| Formula | Functional | Remark | Result |
|---|---|---|---|
| P63/mmc Hf3Al3C5(0001) on P42/mnm IrO2(101) | r²SCAN+rVV10 | - | ideal work of separation 4.32 J/m2; minimum atom–atom distance between film and substrate 1.75 Å; Φ(Hf₃Al₃C₅) − Φ(IrO₂) -1.55 eV |
| Zr₅Te₆ (101̄1) covered by YB₆ (110) | r²SCAN+rVV10 | - | ideal work of separation 1.39 J/m2; minimum atom–atom distance between film and substrate 2.30 Å; Φ(YB₆) − Φ(Zr₅Te₆) 1.48 eV |
| Ir(001) on SrO(110) (rock salt structure) | r²SCAN+rVV10 | this method failed a lab check: a work of adhesion's change between two substrates | ideal work of separation 2.08 J/m2; W_adh (upper limit 2 × metal surface energy) 2.08 J/m2; equilibrium wetting angle θ_eq 114 ° |
| Pm-3m ScAl3(110) on P213 PdGa(110) | r²SCAN+rVV10 | - | ideal work of separation 3.27 J/m2; minimum atom–atom distance between film and substrate 2.43 Å; Φ(ScAl₃) − Φ(PdGa) -1.10 eV |
| P31c Si3N4(10-10) on Fd-3m La2Hf2O7(110) | r²SCAN+rVV10 | - | ideal work of separation 2.10 J/m2; minimum atom–atom distance between film and substrate 1.58 Å; interface dipole potential 0.55 eV |
| trigonal Si₃N₄ (101̄0) covered by AlP (110) | r²SCAN+rVV10 | - | ideal work of separation 1.84 J/m2; minimum atom–atom distance between film and substrate 1.88 Å; interface dipole potential 1.01 eV |
| Na (110) on top of W-terminated W₂B (001) | r²SCAN+rVV10 | - | ideal work of separation 1.60 J/m2; W_adh (upper limit 2 × metal surface energy) 0.53 J/m2; equilibrium wetting angle θ_eq 0 °; interfacial spacing d 2.78 Å |
| Pmc21 AlInN2(100) [wurtzite (11-20)] on P21/c La2Si2O7(001) | r²SCAN+rVV10 | - | ideal work of separation 1.98 J/m2; minimum atom–atom distance between film and substrate 1.72 Å; interface dipole potential 1.12 eV |
| MoP (101̄0) covered by Zr₂Ni (101), fit 3 | r²SCAN+rVV10 | - | ideal work of separation 3.95 J/m2; minimum atom–atom distance between film and substrate 2.19 Å; Φ(Zr₂Ni) − Φ(MoP) -1.82 eV |
| YCo₅ (0001) covered by MoP (0001) | r²SCAN+rVV10 | - | ideal work of separation 4.89 J/m2; minimum atom–atom distance between film and substrate 2.34 Å; Φ(MoP) − Φ(YCo₅) -0.254 eV |
| Fm-3m CaO(100) on I-42d CuGaTe2(110) | r²SCAN+rVV10 | - | ideal work of separation 0.427 J/m2; minimum atom–atom distance between film and substrate 1.86 Å; interface dipole potential -1.44 eV |
| cubic ZrO₂ (111) covered by Pd₂Si (101̄0) | r²SCAN+rVV10 | this method failed a lab check: work of separation | ideal work of separation 1.36 J/m2 |
| BeSe (111)A covered by WTe₂ (001), fit 2 | r²SCAN+rVV10 | this method failed a lab check: work of separation | ideal work of separation 0.350 J/m2 |
| Ge₂Sb₂Te₅ (0001) covered by InAs (111)A | r²SCAN+rVV10 | - | ideal work of separation 0.400 J/m2; minimum atom–atom distance between film and substrate 3.17 Å; interface dipole potential 0.0567 eV |
| monoclinic Al₂O₃ (100) covered by ZrRh₃ (100) | r²SCAN+rVV10 | this method failed a lab check: work of separation | ideal work of separation 1.51 J/m2 |
| Si₃Ge (210) [diamond structure (310)] covered by LaVO₄ (010) | r²SCAN+rVV10 | - | ideal work of separation 0.973 J/m2; minimum atom–atom distance between film and substrate 1.71 Å; interface dipole potential -1.15 eV |
| Zn₂SnO₄ (101) [spinel (111)] covered by ZnO (101̄0) | r²SCAN+rVV10 | - | ideal work of separation 1.86 J/m2; minimum atom–atom distance between film and substrate 1.86 Å; interface dipole potential 0.599 eV |
| ZnSnO₃ (112̄0) covered by cubic GaN (110) | r²SCAN+rVV10 | - | ideal work of separation 2.41 J/m2; minimum atom–atom distance between film and substrate 1.85 Å; interface dipole potential -1.22 eV |
| TaVO₅ (010) covered by NaInSe₂ (011̄2) | r²SCAN+rVV10 | - | ideal work of separation 0.63 J/m2; minimum atom–atom distance between film and substrate 2.13 Å; interface dipole potential -1.40 eV |
| hexagonal CdS (112̄0) covered by CaMoO₄ (112) | r²SCAN+rVV10 | - | ideal work of separation 0.66 J/m2; minimum atom–atom distance between film and substrate 2.44 Å; interface dipole potential -0.25 eV |
| PtF₄ (100) covered by ThOSe (001) | r²SCAN+rVV10 | - | ideal work of separation 1.12 J/m2; minimum atom–atom distance between film and substrate 2.39 Å; interface dipole potential -3.33 eV |
| LiBr (100) covered by K₂Se₃ (010) | r²SCAN+rVV10 | - | ideal work of separation 0.374 J/m2; minimum atom–atom distance between film and substrate 2.67 Å; interface dipole potential -1.27 eV |
| Fm-3m Cu(100) on Fm-3m BaO(100) | r²SCAN+rVV10 | this method failed a lab check: work of separation | ideal work of separation 0.821 J/m2 |
| Fm-3m YSe(100) on Fm-3m SrO(100) | r²SCAN+rVV10 | this method failed a lab check: work of separation | ideal work of separation 0.595 J/m2 |